[DFT (r2SCAN)] ScRu2Sn (space group P4/mmm): Bader volume averaged over Sc sites = 9.6 Å³, Bader volume averaged over Ru sites = 19.2 Å³, Bader volume averaged over Sn sites = 16.6 Å³
[DFT (r2SCAN)] SrAg2InAl (space group Imm2): Bader volume averaged over Sr sites = 20.5 Å³, Bader volume averaged over Ag sites = 27.4 Å³, Bader volume averaged over In sites = 27.9 Å³, Bader volume averaged over Al sites = 16.4 Å³